Computed values

We ran PBEsol, harmonic on orthorhombic ordered Sc0.5Ga0.5N in Pna2_1 and found that its PBEsol first phonon gap edge ratio (upper/lower, 1 if gapless) is 1.18, its harmonic ZPVE at the GGA-PBEsol level is 71.5 meV per atom, its vibrational entropy at 298 K (PBEsol) is 35.0 J/(mol K) and its harmonic volumetric specific heat at 298 K calculated with PBEsol is 2.42 MJ/(m³·K). When Ag2Au4Sn in Cmmm is calculated with r²SCAN, the convex hull distance ΔE_hull is 112 meV per atom, the cohesive energy is 3.22 eV per atom, the Fermi-level density of states is 0.37 per eV per atom, the unrenormalised electronic heat capacity coefficient is 6.09 mJ/(mol K²), the volumetric mass density is 13.32 g cm⁻³ and the formation energy with SOC is 0.034 eV per atom. We ran r²SCAN on orthorhombic MnCu4Al in Cmmm and found that its convex hull distance ΔE_hull is 14 meV per atom, its cohesive energy is 3.89 eV per atom, its Fermi-level density of states is 0.26 per eV per atom, its unrenormalised electronic heat capacity coefficient is 3.72 mJ/(mol K²) and its volumetric mass density is 7.52 g cm⁻³. We ran r²SCAN on monoclinic Pt2Cu3Ga in C2/c and found that its convex hull distance ΔE_hull is 80 meV per atom, its cohesive energy is 4.60 eV per atom, its Fermi-level density of states is 0.27 per eV per atom, its unrenormalised electronic heat capacity coefficient is 3.84 mJ/(mol K²), its volumetric mass density is 13.58 g cm⁻³ and its formation energy with SOC is -0.266 eV per atom. We ran PBEsol+DMFT on hexagonal Mo3VS8 in P-6m2 (pressure: 1.5 GPa) and found that its Sommerfeld parameter γ is 11.40 mJ/(mol K²). We ran PBEsol+DMFT on TiPtTe4 in P-3m1 and found that its Sommerfeld parameter γ is 7.668 mJ/(mol K²). When orthorhombic Sc6MnPd5 in Immm is calculated with r²SCAN, the convex hull distance ΔE_hull is 31 meV per atom, the cohesive energy is 4.74 eV per atom, the Fermi-level density of states is 0.60 per eV per atom, the unrenormalised electronic heat capacity coefficient is 17.0 mJ/(mol K²) and the volumetric mass density is 6.53 g cm⁻³. When trigonal La3As2Se in P-3m1 is calculated with r2SCAN+rVV10, the convex hull distance ΔE_hull is 8 meV per atom, the cohesive energy is 5.61 eV per atom, the Fermi-level density of states is 0.30 per eV per atom, the unrenormalised electronic heat capacity coefficient is 4.20 mJ/(mol K²) and the volumetric mass density is 6.16 g cm⁻³. When orthorhombic Zr2RhCu in Amm2 is calculated with r²SCAN, the convex hull distance ΔE_hull is 23 meV per atom, the cohesive energy is 5.69 eV per atom, the Fermi-level density of states is 0.84 per eV per atom, the unrenormalised electronic heat capacity coefficient is 7.92 mJ/(mol K²) and the volumetric mass density is 8.07 g cm⁻³. When orthorhombic Lu(SeO3)Cl in Pnma is calculated with r²SCAN, the vibrational entropy S_vib at T = 50 K is 18.6 J/(mol K), the vibrational entropy S_vib at T = 100 K is 54.0 J/(mol K), the vibrational entropy S_vib at T = 200 K is 113.4 J/(mol K), the vibrational entropy S_vib at T = 298 K is 158.4 J/(mol K), the vibrational entropy S_vib at T = 600 K is 250.2 J/(mol K) and the vibrational entropy S_vib at T = 1000 K is 323.4 J/(mol K). We ran r2SCAN+rVV10 on SrMo6Te8 in R-3 and found that its convex hull distance ΔE_hull is 26 meV per atom, its cohesive energy is 4.36 eV per atom, its Fermi-level density of states is 0.44 per eV per atom, its unrenormalised electronic heat capacity coefficient is 15.6 mJ/(mol K²), its volumetric mass density is 7.30 g cm⁻³ and its formation energy with SOC is -0.484 eV per atom. When orthorhombic Ba3Ca4Ag4 in Immm is calculated with r²SCAN, the convex hull distance ΔE_hull is 45 meV per atom, the cohesive energy is 2.54 eV per atom, the Fermi-level density of states is 0.82 per eV per atom, the unrenormalised electronic heat capacity coefficient is 21.3 mJ/(mol K²) and the volumetric mass density is 4.25 g cm⁻³.